Computed values

DFT-PBEsol gives ordered In0.5Al0.5P (P-4m2, No. 115) (at the lattice parameters of GaAlP2) a harmonic mean of the directional hole effective masses of 0.277 m₀.
PBE+SOC predicts that antifluorite Li2Se (Fm-3m) (+1% biaxial strain in the (001) plane) has a harmonic mean of the directional hole effective masses of 0.567 m₀.
PBEsol+SOC gives ordered AlAs0.5Sb0.5 (P-4m2, No. 115) a harmonic mean of the directional hole effective masses of 0.164 m₀.
DFT (r2SCAN) gives N3Na (R-3m, No. 166) (ε_[0001] = +1%, uniaxial) a harmonic mean of the directional hole effective masses of 2.135 m₀, an energy difference ΔE with respect to the unstrained lattice of 0.452 meV/atom and a σ (uniaxial, tension positive) of 0.909 GPa.
DFT-PBEsol gives Al2BP3 (I-4m2) (-0.5% uniaxial strain along [100]) a harmonic mean of the directional hole effective masses of 0.331 m₀, an energy difference ΔE with respect to the unstrained lattice of 0.224 meV/atom and a σ (uniaxial, tension positive) of -0.821 GPa.
r2SCAN+D3(BJ) predicts that InAl3P4 (P-4m2) has a harmonic mean of the directional hole effective masses of 0.336 m₀.
DFT-PBEsol predicts that BaO6Sb2 (P-31m, No. 162) (remark: doubtful) has a harmonic mean of the directional hole effective masses of 2.358 m₀.
DFT (r2SCAN) gives Li3N (P6/mmm) (+0.5% biaxial strain in the (0001) plane) a harmonic mean of the directional hole effective masses of 1.391 m₀, an energy difference ΔE with respect to the unstrained lattice of 0.009 meV/atom and a half-trace of the in-plane stress tensor (compression negative) of 0.903 GPa.